Formula, Space group, Method, Result
2H-aluminium phosphide, -, GFN1-xTB (tight binding), volume of the unit cell (4 atoms) 86.02 Å³
YSc5SiSe3S2, Cm, PET-MAD-S 1.6 (machine-learned potential), volume of the unit cell (Z = 2) 484.3 Å³
Ga5As3Sb2, Cm, MACE-MPA-0 (machine-learned potential), volume of the unit cell 521.0 Å³; number of formula units Z 2
Zr2ZnIn, Cmmm, r²SCAN, volume of the unit cell (8 atoms) 162.1 Å³; volume per atom 20.26 Å³